Computed values

According to r2SCAN, As4CaNi6 (space group P-6m2, No. 187) has an interband ε2 (0.5 eV) of 93, an interband ε2 (0.75 eV) of 44, an interband ε2 (1 eV) of 32, an interband ε2 (1.25 eV) of 21, an interband ε2 (1.5 eV) of 17 and an interband ε2 (2 eV) of 13.

At the r2SCAN level, Ga3Ir(100) (space group P42/mnm, No. 136) (2 Ga termination above Ir, from the bulk band edges) shows a surface ionization energy of 4.31 eV.

According to r2SCAN, La2Cu2Si (space group Cmmm) has a volume of 22.1 Å³/atom.

According to r²SCAN+rVV10, the (31-1) surface of In3Te2Se2 (space group C2/m) has a surface energy of 0.36 J/m2.

According to r²SCAN+rVV10, Bi3Sb (space group Pmm2) has an interband ε2 (3 eV) of 9.0 and an interband ε2 (5 eV) of 3.2.

At the r²SCAN+U+rVV10 level, F6NiRe (space group P-1, No. 2) shows an electron mass (at 12° from c) of 3.3 m_e and an electron mass (at 18° from b) of 9.4 m_e.

According to MACE-MPA-0 (machine-learned potential), Ir5Pd2W (space group Fmmm, No. 69) has a volume of 14.7 Å³/atom.

According to r2SCAN, BaGaZn (space group P-6m2, No. 187) has a formation energy of -0.37 eV/atom.

According to r2SCAN, Gd2S3-type yttrium sesquioxide (300 K) has a lattice thermal conductivity within one 100 nm grain (a) of 2.8 W/(m K), a lattice thermal conductivity within one 100 nm grain (b) of 4.6 W/(m K) and a lattice thermal conductivity within one 100 nm grain (c) of 1.6 W/(m K).

According to r2SCAN, Al2MgRh4Y (space group P4/mmm, No. 123) has an elastic constant (C11) of 254 GPa, an elastic constant (C12) of 117 GPa, an elastic constant (C13) of 106 GPa, an elastic constant (C33) of 277 GPa, an elastic constant (C44) of 65.9 GPa and an elastic constant (C66) of 91.3 GPa.

According to r²SCAN+rVV10, the (211) surface of Ba6BiP3 (space group Pmn21) has a surface energy of 0.56 J/m2.

According to r2SCAN, FeNbRbSe3 (space group P21/m, No. 11) has an electron effective mass of 0.97 m_e.

At the r²SCAN+rVV10 level, GaInSe4Zn (space group I-4, No. 82) (600 K) shows a lattice thermal conductivity within one 100 nm grain (a) of 2.1 W/(m K), a lattice thermal conductivity within one 100 nm grain (b) of 2.1 W/(m K) and a lattice thermal conductivity within one 100 nm grain (c) of 1.8 W/(m K).

At the LDA level, BClSe (space group Amm2, No. 38) (uniaxial strain ∥ [010]: +2%, transverse dimensions constant) shows a lowest optical phonon at the zone centre (negative if imaginary) of 55.67 cm⁻¹.

According to r2SCAN, Sr3Ac2UN6 (space group C2/m) has a mean Bader charge (Sr) of 1.43 e, a mean Bader charge (Ac) of 1.95 e, a mean Bader charge (U) of 2.45 e and a mean Bader charge (N) of -1.77 e.

At the r2SCAN level, In7Pd3 (space group Im-3m, No. 229) shows a plasma energy of 4.9 eV, a root mean square Fermi speed of 0.99 ×10⁶ m/s, a states of both spins at Fermi level of 0.20 per eV per atom, an electron phonon coupling lambda of 0.26, a transport electron phonon coupling of 0.26 and a phonon energy below which half of the transport coupling lies of 9.3 meV.